{"formula": "HfZrCo2", "sg": "P4/mmm", "xc": "r2SCAN", "states at Fermi level with spin-orbit coupling [per eV per atom]": 0.45, "cohesive energy with spin-orbit coupling [eV/atom]": 5.59}
{"formula": "tetragonal Li₅Au₂Tl", "sg": "#139", "xc": "r2SCAN", "states at Fermi level with spin-orbit coupling [per eV per atom]": 0.32}
{"formula": "monoclinic BaAuVTe₃", "sg": "#11", "xc": "r2SCAN+rVV10", "states at Fermi level with spin-orbit coupling [per eV per atom]": 0.38}
{"formula": "cubic NiPdPtIn", "sg": "#216", "xc": "r2SCAN", "states at Fermi level with spin-orbit coupling [per eV per atom]": 0.60}